First-principles data

| crystal | space group | system | theory | remark | result |
|---|---|---|---|---|---|
| Ba5SeS4 | Immm, no. 71 | - | r²SCAN+rVV10 | - | volume per atom 33 Å³/atom |
| Sr2ScO3 | Immm, no. 71 | - | r²SCAN | - | volume per atom 15 Å³/atom |
| Sc2AgZn | Cmcm, no. 63 | - | LAK | doubtful: it includes the strain energy of another functional's geometry | formation energy per atom -0.2 eV atom⁻¹ |
| Y12Ni6Au | Im-3, no. 204 | - | r²SCAN | metallic, and in good metals electrons carry most of the heat | bulk-to-shear modulus ratio 2.92; longitudinal speed of sound 3.76 km/s; S-wave velocity VS 1.82 km/s; vm 2.05 km/s; θD 212 K; minimum lattice thermal conductivity 0.50 W/m·K |
| Y3Zn3Ga2 | Cmcm | - | r²SCAN | - | per-atom electron population of the occupied Ga(4p) states 3.0; Ga 4p-band center vs. EF (occupied states) -2.31 eV |
| Sc8Ru2Ag | Imm2, no. 44 | - | r²SCAN | - | calculated E_gap 0.0 eV |
| RbGe3TaO9 | P-6c2, no. 188 | - | r²SCAN | signs depend on the cell's orientation | r22 Pockels coefficient -0.60 pm/V |
| SrAl2H2 | P-3m1, no. 164 | - | r²SCAN | without LO-TO splitting | top zone-centre optical mode 1471 1/cm |
| NbTi3O8 | Cm, no. 8 | neutral V_O (site 3 of 8), 36-atom cell | PBEsol | - | mean density of states in a window of roughly ±0.4 eV centred on EF 0.478 states/eV per atom |
| V3SiC2 | P6_3/mmc, no. 194 | N_i | r²SCAN | - | binding energy for single-N insertion 1.01 eV; relaxation volume of one N interstitial 5.4 Å3; ΔM_tot of the cell on adding one N atom 0.00 μB |
| SrHfV2O8 | C2/m, no. 12 | -0.75% uniaxial strain along [001] | r²SCAN | - | maximum first-shell bond length around oxygen 1.753 Å; average strain perpendicular to the loading direction 0.218 % |
| cadmium germanium nitride (CdGeN2) | I-42d, no. 122 | Cd_Ge, in equilibrium with the phases into which the crystal would decompose | r²SCAN with HSE06 band edges | - | formation energy E_f of the defect with charge +4 for a Fermi level at the top of the valence band 4.03 eV; formation energy E_f of the defect with charge +3 for a Fermi level at the top of the valence band 3.92 eV; formation energy E_f of the defect with charge +1 for a Fermi level at the top of the valence band 4.56 eV; formation energy E_f of the defect with charge -1 for a Fermi level at the top of the valence band 6.24 eV; formation energy E_f of the defect with charge -2 for a Fermi level at the top of the valence band 7.88 eV |